Computed values

crystal, symmetry, theory, result
TiNi2Rh, "P4/mmm, No. 123", r2SCAN, local magnetic moment on Ti -0.16 Bohr magnetons; local magnetic moment on Ni 0.42 Bohr magnetons; local magnetic moment on Rh 0.19 Bohr magnetons
Rb3Na2AgF9, "C2/m, No. 12", r2SCAN, local magnetic moment on Ag 0.55 Bohr magnetons
VCrMnGe, F-43m, r2SCAN, local magnetic moment on V -1.23 Bohr magnetons; local magnetic moment on Cr 1.73 Bohr magnetons; local magnetic moment on Mn 1.59 Bohr magnetons; local magnetic moment on Ge -0.04 Bohr magnetons
C26H24CuF2N4O8, P-1, r2SCAN+rVV10, local magnetic moment on Cu 0.66 Bohr magnetons
NbFeRh6, "P4/mmm, No. 123", r2SCAN, local magnetic moment on Nb -0.06 Bohr magnetons; local magnetic moment on Fe 3.43 Bohr magnetons
K4Np3MoO12, "C2/m, No. 12", r2SCAN+U, local magnetic moment on Mo 1.74 Bohr magnetons
CeCr(PO4)2, "P-3, No. 147", r2SCAN+U, local magnetic moment on Ce -0.96 Bohr magnetons; local magnetic moment on Cr 2.43 Bohr magnetons
RbLaPuCl6, "P-31c, No. 163", r2SCAN+rVV10, local magnetic moment on La 0.09 Bohr magnetons; local magnetic moment on Pu 5.34 Bohr magnetons